First-principles data

| crystal | space group | system | expt. | functional | remark | result |
|---|---|---|---|---|---|---|
| TaNbO<sub>5</sub> | Cm, monoclinic | -0.75% (001) biaxial strain | - | HSE06@PBE | - | calculated band gap 4.74 eV |
| half-Heusler HfCoSb | F-43m | - | - | r2SCAN meta-GGA | - | formation energy -0.69 eV per atom |
| Y<sub>2</sub>GeSiO<sub>7</sub> | Cm, monoclinic | - | - | DFT (PBEsol) | doubtful: it includes the strain energy of another functional's geometry | formation energy -2.96 eV per atom |
| NiVS<sub>2</sub> | P2/c, monoclinic | - | - | r2SCAN meta-GGA | - | largest atomic moment 2.04 μB; magnetisation 0.00 T |
| fluorite-type CoSi<sub>2</sub> | - | +2% [110] uniaxial strain, lateral dimensions fixed | - | GFN1-xTB (tight binding) | - | lowest optical phonon at the zone centre (negative if imaginary) 278.2 cm⁻¹ |
| zinc-blende AlP | F-43m, cubic | under 0.5 GPa | AlP (zincblende, F-43m) at ambient pressure: thermal conductivity 0.9 W/(cm K) | DFT (PBEsol) | - | mean lattice thermal conductivity at 300 K 86.97 W/(m K); mean lattice thermal conductivity at 300 K with a single isotope of each element 86.97 W/(m K) |
| MgPtGe | Pnma, orthorhombic | - | - | r2SCAN meta-GGA | - | formation energy -0.65 eV per atom |
| D022 TiAl<sub>3</sub> | - | under uniaxial strain of +1.6% in the [001] direction | - | DFT (PBE) | - | density of states within about 0.2 eV of the Fermi level 0.421 states/eV per atom; mean Fermi velocity 4.780 10⁵ m/s; energy relative to the unstrained cell 2.425 meV/atom; uniaxial stress, positive in tension 3.227 GPa |